Crystal & Symmetry & System & Theory & Volume [Å³/atom] \\
\hline
Mg2OSe & No. 59 & - & HSE06 & 15.0 \\
WCuS4 & No. 13 & under 4 GPa pressure & HISS+SOC & 17.7 \\